First-principles data

| crystal | symmetry | theory | remark | result |
|---|---|---|---|---|
| InPSSe₃ | P1 | r2SCAN and r2SCAN+rVV10 | signs depend on the cell's orientation | Pockels coefficient r42 4.03 pm/V; Pockels coefficient r11 1.94 pm/V; Pockels coefficient r53 1.72 pm/V; Pockels coefficient r31 1.59 pm/V; Pockels coefficient r22 1.21 pm/V; Pockels coefficient r12 -0.97 pm/V |
| GaSiTa₃ | Cmmm | r2SCAN | - | Ta 5d electron count per atom (filled states) 4.1; Ta 5d-band center vs. E_F (occupied states) -2.74 eV; Ga 4s electron count per atom (filled states) 1.0; Ga 4s-band center vs. E_F (occupied states) -7.95 eV; Ga 4p electron count per atom (filled states) 2.4; Ga 4p-band center vs. E_F (occupied states) -3.77 eV |